Computed values

When KGeBiI6 in P312, no. 149 is calculated with GGA-PBEsol, the volume of the unit cell is 390.0 Å³ and the number of atoms in the cell is 9.

We ran r²SCAN on Ba2AsI in R-3m and found that its volume of the unit cell (hexagonal axes) is 507.0 Å³, its number of formula units Z is 3 and its volume per atom is 42.25 Å³.

We ran r²SCAN on Ti4Mg3 in I4/mmm, no. 139 and found that its volume of the unit cell (14 atoms) is 268.0 Å³.

When RhAsTe in P2_13, no. 198 is calculated with GGA-PBEsol, the volume of the unit cell (Z = 4) is 234.8 Å³ and the volume per atom is 19.56 Å³.